{"formula": "hexagonal AlRu₃Y₂", "sg": "P6₃/mmc", "xc": "r²SCAN", "log moment slope with log volume": 1.99, "hydrostatic bulk modulus [GPa]": 141}
{"formula": "rhombohedral Cr₄Cu₃S₈", "sg": "R3m", "xc": "r²SCAN", "log moment slope with log volume": 0.60, "hydrostatic bulk modulus [GPa]": 85.9}
{"formula": "Pr5Ga3", "sg": "I4/mcm", "xc": "r²SCAN", "remark": "4f moments left out", "log moment slope with log volume": -5.61, "hydrostatic bulk modulus [GPa]": 45.7}
{"formula": "tetragonal Ru₂Sr₃O₇", "sg": "I4/mmm", "xc": "r²SCAN", "log moment slope with log volume": 0.20, "hydrostatic bulk modulus [GPa]": 157}